Simulation summary

With DFT (r2SCAN), we obtain for the (110) surface of RbCuPdF5 (Imma) (ending in half a plane of RbF over 2 F) an avg. surface energy γ_s of 0.43 J/m² and an average of the principal surface stresses (mean of both faces, tension positive) of 0.0 N/m. With DFT (r2SCAN), we obtain for the (01-12) surface of Ta14AuS2 (R-3) (ending in Ta over Ta and, on the other side, ending in S over Ta) an avg. surface energy γ_s of 2.63 J/m² and an average of the principal surface stresses (mean of both faces, tension positive) of 2.9 N/m. Calculations on tetragonal SmRh2B2C (101) (I4/mmm) (Sm-terminated, with Rh beneath and, on the other side, Rh-terminated, with B beneath) with DFT (r2SCAN) yield an avg. surface energy γ_s of 2.24 J/m² and an average of the principal surface stresses (mean of both faces, tension positive) of 1.5 N/m. Calculations on monoclinic AuTe2F (001) (Cm) (Te-terminated, with F beneath and, on the other side, Te-terminated, with Au beneath) with r2SCAN+rVV10 yield an avg. surface energy γ_s of 0.72 J/m² and an average of the principal surface stresses (mean of both faces, tension positive) of 0.1 N/m. With DFT (r2SCAN), we obtain for hexagonal Zr4SbAsP2 (10-11) (P-6m2) (Zr-terminated, with P beneath and, on the other side, As-terminated, with Zr and P beneath) an avg. surface energy γ_s of 1.46 J/m² and an average of the principal surface stresses (mean of both faces, tension positive) of 0.8 N/m. Calculations on monoclinic Zr5Te8 (20-1) (C2/m) (Zr-terminated, with 4 Te beneath and, on the other side, terminated by 4 Te, with Zr beneath) with r2SCAN+rVV10 yield an avg. surface energy γ_s of 0.64 J/m² and an average of the principal surface stresses (mean of both faces, tension positive) of -0.2 N/m. Calculations on the (110) surface of In4Sb3As (P-43m) (ending in InSb2 over In and, on the other side, ending in In2SbAs over In2Sb2) with r2SCAN+rVV10 yield an avg. surface energy γ_s of 0.57 J/m² and an average of the principal surface stresses (mean of both faces, tension positive) of 0.4 N/m. Calculations on cubic antiperovskite Sr3BiN (210) (Sr2N-terminated, with SrBi beneath and, on the other side, SrBi-terminated, with Sr2N beneath) with r2SCAN+rVV10 yield an avg. surface energy γ_s of 1.03 J/m² and an average of the principal surface stresses (mean of both faces, tension positive) of 0.5 N/m. Calculations on Zr2PbC MAX phase (0001) (Zr-terminated, with C beneath and, on the other side, Pb-terminated, with Zr beneath) with DFT (r2SCAN) yield an avg. surface energy γ_s of 1.55 J/m² and an average of the principal surface stresses (mean of both faces, tension positive) of 2.3 N/m. Calculations on tetragonal BaMg2Ag4 (101) (I4/mmm) (Ba-terminated, with Mg beneath and, on the other side, Mg-terminated, with 2 Ag beneath) with DFT (r2SCAN) yield an avg. surface energy γ_s of 0.76 J/m² and an average of the principal surface stresses (mean of both faces, tension positive) of 0.6 N/m. With r2SCAN+rVV10, we obtain for cubic Pb7SnTe8 (311) (Fm-3m) (terminated by half a plane of Pb, with 4 Te beneath) an avg. surface energy γ_s of 0.44 J/m² and an average of the principal surface stresses (mean of both faces, tension positive) of 0.1 N/m. Calculations on the (010) surface of Sc4InAl3 (Pmma) (ending in InAl over 2 Sc and, on the other side, ending in 2 Sc over 2 Al) with DFT (r2SCAN) yield an avg. surface energy γ_s of 1.50 J/m² and an average of the principal surface stresses (mean of both faces, tension positive) of 1.5 N/m. Calculations on the (001) surface of Ba2Pd3AgIn4 (P-4m2) (ending in half a plane of Ba over In and, on the other side, ending in half a plane of Ba over Pd) with DFT (r2SCAN) yield an avg. surface energy γ_s of 0.83 J/m² and an average of the principal surface stresses (mean of both faces, tension positive) of 0.6 N/m. Calculations on tetragonal BaIrSn3 (001) (I4mm) (terminated by half a plane of Ba, with Sn beneath and, on the other side, terminated by half a plane of Ba, with Ir beneath) with DFT (r2SCAN) yield an avg. surface energy γ_s of 1.04 J/m² and an average of the principal surface stresses (mean of both faces, tension positive) of 0.3 N/m. With r2SCAN+rVV10, we obtain for monoclinic InTe5 (001) (Cm) (terminated by half a plane of Te, with Te, Te and Te beneath and, on the other side, terminated by half a plane of Te, with Te and In beneath) an avg. surface energy γ_s of 0.35 J/m² and an average of the principal surface stresses (mean of both faces, tension positive) of 0.2 N/m. Calculations on trigonal LaMgPd2Ge2 (10-10) (P-3m1) (terminated by half a plane of LaMg, with PdGe beneath) with DFT (r2SCAN) yield an avg. surface energy γ_s of 1.38 J/m² and an average of the principal surface stresses (mean of both faces, tension positive) of 0.7 N/m. With DFT (r2SCAN), we obtain for monoclinic Cu2HgSnSe3S (11-1) (Cm) (S-terminated, with Cu beneath and, on the other side, Hg-terminated, with Se beneath) an avg. surface energy γ_s of 0.49 J/m² and an average of the principal surface stresses (mean of both faces, tension positive) of 0.7 N/m. With DFT (r2SCAN), we obtain for orthorhombic Fe3N (001) (C2221) (terminated by 3 Fe, with N beneath and, on the other side, N-terminated, with 3 Fe beneath) an avg. surface energy γ_s of 1.93 J/m² and an average of the principal surface stresses (mean of both faces, tension positive) of 1.1 N/m. With r2SCAN+rVV10, we obtain for monoclinic Ga2Te3 (001) (Cc) (terminated by half a plane of Ga, with Te beneath and, on the other side, terminated by half a plane of Ga, with 2 Te beneath) an avg. surface energy γ_s of 0.70 J/m² and an average of the principal surface stresses (mean of both faces, tension positive) of 0.4 N/m. Calculations on the (001) surface of ScPd2Sn2 (Pmmn) (ending in ScSn over Pd and Pd and, on the other side, ending in Pd over 2 Sn) with DFT (r2SCAN) yield an avg. surface energy γ_s of 1.07 J/m² and an average of the principal surface stresses (mean of both faces, tension positive) of 1.9 N/m. With DFT (r2SCAN), we obtain for CuAu-ordered GaAs0.5P0.5 (100) (GaAs-terminated, with GaP beneath and, on the other side, GaP-terminated, with GaAs beneath) an avg. surface energy γ_s of 0.80 J/m², a depth of empty surface states below the conduction band minimum of 0.39 eV and an average of the principal surface stresses (mean of both faces, tension positive) of 0.6 N/m. Calculations on the (001) surface of CaIr2ZnSi (P4/nmm) (ending in Si over 2 Ir and, on the other side, ending in Ca over Ir) with DFT (r2SCAN) yield an avg. surface energy γ_s of 1.74 J/m² and an average of the principal surface stresses (mean of both faces, tension positive) of 1.2 N/m. Calculations on hexagonal GdAuSn (10-12) (P63mc) (Au-terminated, with Sn beneath and, on the other side, Sn-terminated, with Gd2Au beneath) with DFT (r2SCAN) yield an avg. surface energy γ_s of 1.07 J/m² and an average of the principal surface stresses (mean of both faces, tension positive) of 1.1 N/m. With DFT (r2SCAN), we obtain for the (100) surface of NdFe4Al8 (I4/mmm) (ending in NdAl4 over Al and, on the other side, ending in Al over Al and 4 Fe) an avg. surface energy γ_s of 1.56 J/m² and an average of the principal surface stresses (mean of both faces, tension positive) of 1.3 N/m. Calculations on hexagonal Ba4SrGa5Sn (10-10) (P-6m2) (terminated by 2 Ba, with 2 Ga beneath and, on the other side, Ga-terminated, with Ba2Sn beneath) with DFT (r2SCAN) yield an avg. surface energy γ_s of 0.66 J/m² and an average of the principal surface stresses (mean of both faces, tension positive) of 0.6 N/m. With DFT (r2SCAN), we obtain for the (100) surface of MnCu4Sn (F-43m) (ending in 2 Cu over Sn and, on the other side, ending in Mn over 2 Cu) an avg. surface energy γ_s of 1.48 J/m² and an average of the principal surface stresses (mean of both faces, tension positive) of 0.7 N/m. With DFT (r2SCAN), we obtain for tetragonal EuAu2Si2 (001) (I4/mmm) (terminated by 2 Au, with Si beneath and, on the other side, Si-terminated, with Eu beneath) an avg. surface energy γ_s of 1.32 J/m² and an average of the principal surface stresses (mean of both faces, tension positive) of -0.2 N/m. Calculations on cubic Ca4MgAu (100) (F-43m) (terminated by 4 Ca, with Ca beneath and, on the other side, Ca-terminated, with 2 Ca beneath) with DFT (r2SCAN) yield an avg. surface energy γ_s of 0.66 J/m² and an average of the principal surface stresses (mean of both faces, tension positive) of 0.5 N/m. With DFT (r2SCAN), we obtain for tetragonal V2CrGe (101) (P42/mmc) (terminated by 2 Ge, with VCr beneath and, on the other side, VCr-terminated, with 2 V beneath) an avg. surface energy γ_s of 2.48 J/m² and an average of the principal surface stresses (mean of both faces, tension positive) of 1.1 N/m. Calculations on the (0001) surface of Ca2PdAuAs2 (P-6m2) (ending in AuAs over Ca and, on the other side, ending in Ca over PdAs) with DFT (r2SCAN) yield an avg. surface energy γ_s of 1.15 J/m² and an average of the principal surface stresses (mean of both faces, tension positive) of -0.5 N/m. With DFT (r2SCAN), we obtain for the (110) surface of Tb2Ni2Sn (P4/mbm) (ending in half a plane of Tb over 2 Sn and, on the other side, ending in half a plane of Tb over Ni) an avg. surface energy γ_s of 1.37 J/m² and an average of the principal surface stresses (mean of both faces, tension positive) of 1.0 N/m. With DFT (r2SCAN), we obtain for orthorhombic Eu2BiS4 (100) (Pnma) (Eu-terminated, with S (out of BiS), S and BiS beneath and, on the other side, S-terminated, with Bi (out of BiS) and S beneath) an avg. surface energy γ_s of 0.69 J/m² and an average of the principal surface stresses (mean of both faces, tension positive) of 0.5 N/m.